With DFT-r2SCAN, we obtain for AgMg3S4 (space group Pm-3m) an optical dielectric constant (real part, 633 nm) of 1.5 and an imaginary permittivity ε″ at 633 nm of 1.7.